Computed values

## tetragonal BeP4Si2Zn (I-4)
LAK results
total magnetic moment: 0.00 μB/formula unit

## tetragonal BrLuO4Sb2 (P4/mmm)
r2SCAN results
total magnetic moment: 0.00 μB/formula unit

## triclinic S7TiV2 (P-1)
HSE06+D3 results
remark: the magnetic order is undecided
total magnetic moment: 1.0 μB/formula unit

## UNpWB6 (P6mm)
r2SCAN results
total magnetic moment: 0.00 μB/formula unit